First-principles data

Within r2SCAN+U, trigonal Al2Ni7O10 (P-3m1) (remark: the magnetic order is undecided) is found to have a largest atomic moment of 1.68 μB and a magnetisation of 0.13 T. A sheet of TiSe2 (titanium diselenide) (180°-twisted bilayer, Se-on-Se stacking) was studied in hybrid DFT (HSE06), where its calculated smallest direct gap equals 1.670 eV. Within DFT (r2SCAN), tetragonal BiO8SmV2 (I-4m2) (remark: 4f levels left out) is found to have a calculated band gap of 3.2 eV. Within DFT (r2SCAN), oxygen replacing nitrogen (next to 1 In, 3 Sc and 2 Y) in monoclinic InN4Sc2Y (P2/m) (6.25% O substitution) is found to have a lattice constant a of 5.672 Å, a lattice constant b of 3.287 Å, a lattice constant c of 5.732 Å, a mean distance from the doped site to its 6 nearest neighbours of 2.373 Å and a change in volume per atom of -0.213 %. tetragonal AsTeZr (P4/nmm) was studied in r2SCAN+rVV10, where its density equals 6.78 g/cm³, its energy above competing phases equals 42 meV/atom, its cohesive energy equals 4.84 eV/atom and its states at Fermi level equals 0.26 per eV per atom. Within r2SCAN+rVV10, monoclinic Li24O31P8 (Cm) is found to have a volume of 10 Å³ per atom. Within PBE+D3(BJ), a sheet of monoclinic SnTaTe4 (P2/m) (number of layers: 1) is found to have a cleavage energy of 0.5 J/m². Within DFT (r2SCAN), trigonal Cu4NaS4 (P-3m1) is found to have a width of the clear window above the lowest plasmon of 0.63 eV, a width of the hyperbolic range of photon energy of 0.67 eV, a chroma C* of 13, a lightness L* of 50, a redness a* of -4 and a yellowness b* of -12.